Computed values

compound & symmetry & case & theory & result \\
\hline
L12 Pd₃Au & Pm3̄m & 197Au Mössbauer spectroscopy & r2SCAN & ΔE_Q(Au) 0.00 mm/s \\
ZrTiGa₂ intermetallic & Pmmm & - & r2SCAN & Ti quadrupolar coupling magnitude 12.1 MHz; highest ν_NQR(Ti) 2.59 MHz; V_zz at the Ga nucleus -8.45 ×10²¹ V/m²; gallium electric field gradient (EFG) asymmetry parameter 0.14; Ga quadrupolar coupling magnitude 34.9 MHz; highest ν_NQR(Ga) 17.5 MHz \\